crystal & space group & theory & real part of the dielectric function at 633 nm & imaginary dielectric function ε$_{2}$(633 nm) \\
\hline
Rh₃CuB₂ & Ibam, no. 72 & r2SCAN & -3.4 & 18 \\